Calculations on triclinic Rh$_{2}$FeTe$_{4}$ in P$\bar{1}$, triclinic with HISS yield a cell volume (Z = 1) of 157.4 Å³.
With PET-OMat-S (machine-learned potential), we obtain for rhombohedral Hf$_{3}$W$_{2}$C$_{5}$ in R$\bar{3}$m, rhombohedral a cell volume (hexagonal axes, 30 atoms) of 349.5 Å³.
With r2SCAN+rVV10, we obtain for monoclinic Sc$_{5}$Se$_{6}$S$_{2}$ in P2$_{1}$, monoclinic a cell volume of 1230 Å³ and a number of atoms in the cell of 52.
Calculations on monoclinic Ir$_{2}$Mg$_{2}$Ge in C2/c, monoclinic with r²SCAN yield a cell volume (Z = 4) of 352.4 Å³ and a volume per atom of 17.62 Å³.
With PBEsol, we obtain for orthorhombic La$_{2}$S$_{2}$HF in Pmma, orthorhombic a cell volume (12 atoms) of 218.4 Å³ and a volume per atom of 18.20 Å³.
With r²SCAN, we obtain for tetragonal TlRe$_{2}$Ti$_{3}$ in P4/mmm, tetragonal a cell volume (6 atoms) of 99.12 Å³ and a volume per atom of 16.52 Å³.
With r²SCAN, we obtain for tetragonal ZnLaO$_{2}$ in P4/mmm, tetragonal a cell volume (4 atoms) of 55.48 Å³.
Calculations on HfPtCuIn in F-43m with PBEsol yield a cell volume of 266.4 Å³ and a number of atoms in the cell of 16.
Calculations on trigonal TiInMn$_{2}$Te$_{5}$ in P3, trigonal with r2SCAN+rVV10 yield a cell volume of 2204 Å³ and a number of atoms in the cell of 72.
Calculations on akimotoite (MgSiO$_{3}$) with MS2 yield a cell volume (hexagonal axes, Z = 6) of 262.6 Å³.
With r²SCAN, we obtain for SrY2In3 in P4/mmm a cell volume of 171.6 Å³, a number of atoms in the cell of 6 and a volume per atom of 28.60 Å³.
Calculations on tetragonal NiCo$_{2}$Si$_{6}$ in I4/mmm, tetragonal with optB88-vdW yield a cell volume (Z = 2) of 238.9 Å³ and a volume per atom of 13.27 Å³.
Calculations on rhombohedral BiSnSbTe$_{4}$ in R3m, rhombohedral with optB88-vdW yield a cell volume (hexagonal axes, 21 atoms) of 716.5 Å³.
Calculations on tetragonal AlGa$_{2}$PSb$_{2}$ in I$\bar{4}$m2, tetragonal with PET-OMat-S (machine-learned potential) yield a cell volume of 257.8 Å³ and a number of formula units Z of 2.
With r²SCAN, we obtain for trigonal HfFr$_{2}$F$_{6}$ in P$\bar{3}$m1, trigonal a cell volume (9 atoms) of 183.6 Å³.
With r²SCAN, we obtain for tetragonal Ir$_{4}$Sr$_{2}$GeSb$_{3}$ in P$\bar{4}$m2, tetragonal a cell volume of 212.0 Å³ and a number of atoms in the cell of 10.